Calculations on GaGeTe in R-3m (start: r²SCAN) with G0W0@r2SCAN yield a minimum direct gap from r²SCAN-based G₀W₀ of 1.11 eV and a smallest vertical gap minus band gap by single-shot GW on r2SCAN orbitals of 0.00 eV.
Calculations on Ac3AgSiSe7 in P63 (start: r²SCAN) with G0W0@r2SCAN yield a minimum direct gap from r²SCAN-based G₀W₀ of 3.14 eV and a smallest vertical gap minus band gap by single-shot GW on r2SCAN orbitals of 0.15 eV.